Computed values

Task: estimate the r²SCAN+rVV10 result for a platinum disulphide(0001) slab (R-3m, #166) (S termination above Pt).
Answer: outward displacement of the outermost S atoms relative to the slab centre 0.00 angstrom

Q: What does PBEsol+D3 give for seleninyl difluoride (P21/m, #11) (under an applied pressure of 4 GPa) (remark: without LO-TO splitting)?
A: The ω_max(Γ) is 929 cm⁻¹.

Q: What does DFT (r2SCAN) give for MgNi4O5(O2)2 (P2/c)?
A: The net magnetization is 0.00 μ_B/atom.

Task: estimate the MACE-MPA-0 (machine-learned potential) result for La6IrTe2 (P-62m, #189).
Answer: K_0 56 GPa

Task: estimate the r²SCAN + SOC result for conduction-band electrons in Cu2MgSiTeSe3 (Cm, #8).
Answer: maximum S²σ/τ at room temperature 3.6 ×10¹⁰ W/(m K² s), maximum S²σ/τ at 600 K 14 ×10¹⁰ W/(m K² s) and maximum S²σ/τ at 900 K 28 ×10¹⁰ W/(m K² s)

Q: What does DFT (r2SCAN) give for AgZn2AlO4 (I-42m, #121)?
A: The specific heat at constant volume at 298 K is 0.468 J/(g K).

Task: estimate the DFT (r2SCAN) result for a neutral O vacancy defect (Vac_O) in Y3Al5O12 garnet (at the O-rich extreme).
Answer: defect formation energy 6.97 eV

Task: estimate the DFT (r2SCAN) result for CaRhPd2In4 (R-3m, #166).
Answer: number of 4d electrons per rhodium atom in filled states 8.5, centre of gravity of the occupied Rh 4d states with respect to the Fermi energy -2.23 eV, number of 4d electrons per palladium atom in filled states 9.4, centre of gravity of the occupied Pd 4d states with respect to the Fermi energy -3.21 eV, number of 5s electrons per indium atom in filled states 1.2 and centre of gravity of the occupied In 5s states with respect to the Fermi energy -5.80 eV

Q: What does r²SCAN+rVV10 give for I41md TaP(001) on Fm-3m Cu(100), fit 3?
A: The minimum distance across the interface d_min is 2.42 angstrom.

Task: estimate the DFT (r2SCAN) result for La2Ru3RhGe4 (P-4m2, #115).
Answer: computed bandgap energy 0.00 eV

Task: estimate the HSE06 + SOC result for electrons in Sn2P2S6 (P21/c).
Answer: Seebeck coefficient (1e+18 cm⁻³ doping, 900 K) -626 μV K⁻¹, Seebeck coefficient (1e+19 cm⁻³ doping, 900 K) -427 μV K⁻¹, Seebeck coefficient (1e+20 cm⁻³ doping, 900 K) -232 μV K⁻¹ and Seebeck coefficient (1e+21 cm⁻³ doping, 900 K) -74 μV K⁻¹

Q: What does DFT (r2SCAN) give for CoPt5 (P4/mmm, #123)?
A: The imaginary part of the interband dielectric function at 3 eV is 12 and the imaginary part of the interband dielectric function at 5 eV is 5.3.

Q: What does DFT (PBEsol) give for HfZrVN3 (P3m1, #156) (remark: not the ground state; doubtful)?
A: The formation energy per atom is -1.61 eV atom⁻¹.

Task: estimate the Stillinger-Weber (force field) result for Hg3ZnS4 (I-42m).
Answer: min. optical phonon freq. at Γ (imag. as negative) 79.26 cm⁻¹

Task: estimate the DFT (r2SCAN) result for the Mössbauer signal from 99Ru nuclei in NbRuCuSn (F-43m, #216).
Answer: chemical isomer shift of Ru relative to ruthenium metal -0.27 mm/s and e²qQ for Ru 0.00 mm/s

Q: What does DFT (PBEsol) give for TiNi3Li2 (P4/mmm, #123)?
A: The formation energy per atom is -0.10 eV atom⁻¹.

Q: What does DFT (r2SCAN) give for TiNi6In (P-6m2)?
A: The Ti 3d projected DOS at the Fermi level (states/eV per Ti atom) is 0.41, the Ni 3d projected DOS at the Fermi level (states/eV per Ni atom) is 0.69, the In 5s projected DOS at the Fermi level (states/eV per In atom) is 0.029 and the In 5p projected DOS at the Fermi level (states/eV per In atom) is 0.22.

Q: What does DFT (r2SCAN) give for Sr3Au6Ge2Si (P-3m1)?
A: The R(450 nm) is 50 %, the R(550 nm) is 48 %, the R(633 nm) is 49 % and the R(650 nm) is 49 %.

Task: estimate the r²SCAN+U result for MgZnV4O10 (Amm2, #38).
Answer: magnitude of e²qQ/h at the Zn site 5.61 MHz and highest Zn NQR frequency 1.53 MHz

Task: estimate the DFT (r2SCAN) result for Ba2Ag2Au (C2/m, #12).
Answer: computed bandgap energy 0.00 eV

Q: What does r²SCAN+U give for Fe3(HPO4)4·4H2O (P21/c, #14)?
A: The C11 is 120 GPa, the C12 is 39.9 GPa, the C13 is 30.8 GPa, the C22 is 96.5 GPa, the C23 is 20.5 GPa and the C33 is 102 GPa.

Task: estimate the DFT (r2SCAN) result for Sr2CuF6 (Pba2, #32).
Answer: conduction-band density-of-states effective mass 11 m_e, electron effective density of states (Nc) at room temperature 9.1e+20 cm⁻³, gap to the next-higher conduction band in the same spin channel 0.00 eV, energy offset to the CBM of the other spin channel 3.67 eV, hole eff. mass 50 m_e and hole DOS effective mass 11 m_e

Task: estimate the r²SCAN with HSE06's shift result for a-Ge44S23Se11Te22 (remark: a learned potential made the glass; this method failed a lab check: Tauc gap, between like materials).
Answer: computed Tauc gap energy E_T 0.733 eV

Q: What does r²SCAN + SOC give for Ca4BiAsO (I4mm, #107)?
A: The spin splitting of the valence band is 0.00 meV and the spin-splitting energy ΔE (CB) is 0.00 meV.

Task: estimate the DFT (r2SCAN) result for Pt13Cu19 (Fm-3m, #225).
Answer: formation energy per atom -0.14 eV atom⁻¹

Q: What does DFT (PBEsol) give for LuTaC2 (R-3m, #166)?
A: The shear modulus of elasticity is 179 GPa and the Young modulus is 429 GPa.

Task: estimate the DFT (r2SCAN) result for VFe4Ga (Cmmm).
Answer: ⟨V_Bader⟩(V) 10.6 Å3, ⟨V_Bader⟩(Fe) 12.4 Å3 and ⟨V_Bader⟩(Ga) 13.7 Å3

Task: estimate the r²SCAN+U result for Fe5(PO4)4 (P-1).
Answer: K_0 68 GPa

Q: What does hybrid DFT (HSE06) give for CaAl2Se4 (I422)?
A: The computed direct band gap is 3.814 eV.

Q: What does DFT (r2SCAN) give for lead scandium antimonate (Pa-3, #205)?
A: The formation energy per atom is -2.04 eV atom⁻¹.

Task: estimate the DFT (r2SCAN) result for LiGdNiPb (F-43m).
Answer: number of 5d electrons per gadolinium atom in filled states 2.5, occupied Gd 5d band centre relative to the VBM -2.01 eV, number of 4f electrons per gadolinium atom in filled states 7.1, occupied Gd 4f band centre relative to the VBM -5.15 eV, number of 3d electrons per nickel atom in filled states 8.9 and occupied Ni 3d band centre relative to the VBM -1.51 eV

Task: estimate the DFT (r2SCAN) result for FeCoNi3 (Cm, #8).
Answer: K_0 210 GPa